| Compound | Symmetry | System | Functional | Remark | Result |
|---|---|---|---|---|---|
| CsHSeO4 | P21/c | holes | HSE06+SOC | The holes are so heavy that they may hop rather than move in bands, which the calculation assumes | Seebeck coefficient at room temperature and a carrier concentration of 1e+18 cm⁻³ 772 uV/K; Seebeck coefficient at room temperature and a carrier concentration of 1e+19 cm⁻³ 574 uV/K; Seebeck coefficient at room temperature and a carrier concentration of 1e+20 cm⁻³ 375 uV/K; Seebeck coefficient at room temperature and a carrier concentration of 1e+21 cm⁻³ 179 uV/K |
| K2CdSe2O6 | R-3m | electrons | HSE06+SOC | - | Seebeck coefficient at room temperature and a carrier concentration of 1e+18 cm⁻³ -455 uV/K; Seebeck coefficient at room temperature and a carrier concentration of 1e+19 cm⁻³ -262 uV/K; Seebeck coefficient at room temperature and a carrier concentration of 1e+20 cm⁻³ -106 uV/K; Seebeck coefficient at room temperature and a carrier concentration of 1e+21 cm⁻³ -98 uV/K |
| GaAgP2S6 | C2 | holes | r2SCAN+SOC | - | Seebeck coefficient at room temperature and a carrier concentration of 1e+18 cm⁻³ 565 uV/K; Seebeck coefficient at room temperature and a carrier concentration of 1e+19 cm⁻³ 370 uV/K; Seebeck coefficient at room temperature and a carrier concentration of 1e+20 cm⁻³ 198 uV/K; Seebeck coefficient at room temperature and a carrier concentration of 1e+21 cm⁻³ 87 uV/K |
| Ag2BaS2 | P-3m1 | electrons | r2SCAN+SOC | - | Seebeck coefficient at room temperature and a carrier concentration of 1e+18 cm⁻³ -297 uV/K; Seebeck coefficient at room temperature and a carrier concentration of 1e+19 cm⁻³ -124 uV/K; Seebeck coefficient at room temperature and a carrier concentration of 1e+20 cm⁻³ -34 uV/K |